DFT results

| formula | space group | system | functional | remark | result | measured |
|---|---|---|---|---|---|---|
| (010) CoAsS surface | Pmn2₁, #31 | 18.1 Å thick film | vdW-DF2 | - | WF 4.6 eV | - |
| K₂TiTaO₆ | Fm3̄m, #225 | - | SevenNet-l3i5 (machine-learned potential) | - | polycrystalline P-wave velocity 7.172 km/s; transverse elastic wave velocity in the polycrystal 3.948 km/s; Debye characteristic temperature from elastic data 559.8 K | - |
| interface of Al₀.₄₃₇₅Ga₀.₅₆₂₅As₀.₇₅P₀.₂₅ with Ge (substrate: AlAs₀.₇₅P₀.₂₅(110)) | - | - | HSE06+SOC | - | valence band offset of Al₀.₄₃₇₅Ga₀.₅₆₂₅As₀.₇₅P₀.₂₅ with respect to Ge -1.01 eV; calculated E_g(Al₀.₄₃₇₅Ga₀.₅₆₂₅As₀.₇₅P₀.₂₅) 1.98 eV; calculated E_g(Ge) 0.668 eV | - |
| Mn₂IrGe | P4/mmm, #123 | 193Ir Mössbauer spectroscopy | DFT-r2SCAN | - | Ir isomer shift δ (vs. Ir metal) 0.30 mm/s | - |
| SrCa₂V₂O₈ | R3̄m, #166 | - | DFT-r2SCAN | elastically unstable | 11 component of the elastic stiffness tensor in Voigt notation 127 GPa; 12 component of the elastic stiffness tensor in Voigt notation 62.1 GPa; 13 component of the elastic stiffness tensor in Voigt notation 77.8 GPa; 33 component of the elastic stiffness tensor in Voigt notation 244 GPa; 44 component of the elastic stiffness tensor in Voigt notation -4.8 GPa; 14 component of the elastic stiffness tensor in Voigt notation 10.6 GPa | - |
| ScCo3B2 | P6/mmm | - | DFT-r2SCAN | - | a 4.883 Å; length of lattice vector c 2.918 Å; mass density 6.707 g cm⁻³; mean NN distance 2.161 Å; minimum distance from Co to its nearest neighbors 2.029 Å; maximum distance from Co to its first-shell neighbors 2.029 Å | a = 4.889 Å (298 K) |
| Ag₃GaSiO₅ | P3, #143 | - | DFT-r2SCAN | - | magnetization M 0.0 μB per atom | - |
| CsNO₃ | R3m, #160 | - | DD-RSH-CAM with spin-orbit coupling | - | calculated difference between the lowest direct and fundamental band gaps (E_dir − E_g) in DD-RSH-CAM 0.00 eV | - |